DFT results

intermetallic Ca₂Rh₃In (R3̄m, No. 166) by DFT (r2SCAN) -> field gradient Vzz (In) -14.6 ×10²¹ V/m², field gradient's asymmetry (In) 0.00, quadrupole coupling size (In) 272 MHz, highest NQR line (In) 45.4 MHz
bismuth copper sulfide (BiCu₂S₃) (Fdd2, No. 43) by DFT (r2SCAN) -> field gradient Vzz (Bi) -14.5 ×10²¹ V/m², field gradient's asymmetry (Bi) 0.65, quadrupole coupling size (Bi) 148 MHz, highest NQR line (Bi) 23.8 MHz
ytterbium cobalt hydride (YbCoH₃) (Pm3̄m, No. 221) by DFT (r2SCAN) -> field gradient Vzz (Yb) 0.00 ×10²¹ V/m², field gradient Vzz (Co) 0.00 ×10²¹ V/m², field gradient Vzz (H) 0.68 ×10²¹ V/m², field gradient's asymmetry (H) 0.00, quadrupole coupling size (H) 0.047 MHz, highest NQR line (H) 0.035 MHz
intermetallic Ti₃Ta₃Ir₂ (R32, No. 155) by DFT (r2SCAN) -> field gradient Vzz (Ti) 2.43 ×10²¹ V/m², field gradient's asymmetry (Ti) 0.07, quadrupole coupling size (Ti) 14.5 MHz, highest NQR line (Ti) 3.10 MHz, field gradient Vzz (Ta) 33.9 ×10²¹ V/m², field gradient's asymmetry (Ta) 0.02